BaCuScTe3 (space group Cmcm) / r2SCAN / magnetic moment 0.00 μB/formula unit
dipotassium monoxide (K2O) (space group No. 70) / r2SCAN / magnetic moment 0.00 μB/formula unit
AuNi2CrN (space group No. 123) / LDA (remark: not the ground state) / magnetic moment 2.35 μB/formula unit
Al4Fe5W (space group No. 123) / r2SCAN (remark: other calculations of this phase find no net moment) / magnetic moment 9.89 μB/formula unit
manganese nickel nitride (Mn3NiN) (space group No. 129) / r²SCAN+rVV10 / magnetic moment 0.00 μB/formula unit
cubic perovskite barium zirconium oxide / PBEsol / magnetic moment 0.00 μB/formula unit
technetium(IV) bromide (TcBr4) (space group No. 13) / r²SCAN+rVV10 / magnetic moment 0.00 μB/formula unit
Fe2CoNi3 (space group P2/m) / LDA (remark: another spin order may be lower) / magnetic moment 8.49 μB/formula unit
AuCs3 (space group No. 12) / r2SCAN / magnetic moment 0.00 μB/formula unit
HfTi2MnO6 (space group No. 146) / PBEsol (remark: doubtful; another spin order may be lower) / magnetic moment 3.0 μB/formula unit
Mn7F16 (space group No. 148) / r²SCAN+U / magnetic moment 0.00 μB/formula unit
Sb4TeS2 (space group No. 166) / r²SCAN+D4 / magnetic moment 0.00 μB/formula unit